crystal & case & theory & result & experiment \\
\hline
MoNbS$_4$ & free-standing 2D crystal & DFT (PBE) & length of lattice vector a 3.281 Å; b-axis lattice constant 5.688 Å; mean nearest-neighbor separation 2.432 Å; vertical distance between the top and bottom atoms 3.124 Å; average distance from Nb to its 6 nearest neighbors 2.465 Å & - \\
D8m pentatungsten trisilicide & - & DFT (PBE) & theoretical density 14.32 g cm⁻³; energy relative to competing phases 24 meV per atom; cohesive energy (E$_{coh}$) 7.12 eV per atom; density of states at the Fermi level 0.52 per eV per atom & density 14.56 g/cm³ (W5Si3-type, D8m, X-ray) \\